Compound; Space group; Functional; mh* (∥ c) [mₑ]
ordered Rb0.5K0.5CuF4; I-4; DFT (r2SCAN); 41